DFT results

When YCo2In (Pmma) is calculated with DFT-r2SCAN, the D_calc is 7.35 g/cm3. We ran MACE-MPA-0 (machine-learned potential) on CaIrPtSi2 (I-4m2, no. 119) and found that its min. optical phonon freq. at Γ (imag. as negative) is 86.29 cm-1. We ran DFT-r2SCAN on ScPtAlSi (Cmc21, no. 36) and found that its ρλ product along the least favorable axis is 26.9 ×10⁻¹⁶ Ω m². When Y5AlS4 (I4/m, no. 87) is calculated with DFT-r2SCAN, the density of electronic states at εF is 0.30 per eV per atom. We ran SG4 on WMoRuPt (Ama2, no. 40) (lattice fixed to that of NbMoRuPt) and found that its density of states within about 0.2 eV of the Fermi energy is 0.744 states/eV per atom. When Sc3Pd2PtIn3 (P-62m) is calculated with DFT-r2SCAN, the absorption cross section per particle volume (C_abs/V) for a small sphere immersed in water, 400 to 700 nm is 17 μm²/μm³ and the absorption cross section per particle volume (C_abs/V) for a small sphere immersed in water, 700 to 1350 nm is 4.8 μm²/μm³. We ran r2SCAN with HSE06 band edges on S at the N position in Al2(CN2)3 (R-3c, no. 167) (reservoirs: phases into which the host would decompose) and found that its ΔEf(q = +1) with the Fermi energy at the VBM is 0.10 eV, its ΔEf(q = 0) with the Fermi energy at the VBM is 2.88 eV, its ΔEf(q = -1) with the Fermi energy at the VBM is 5.37 eV, its ΔEf(q = -2) with the Fermi energy at the VBM is 9.75 eV and its ΔEf(q = -3) with the Fermi energy at the VBM is 13.79 eV. We ran r2SCAN+U on CaY3Mn4O12 (Pm, no. 6) and found that its elastic stiffness constant C46 is 4.1 GPa.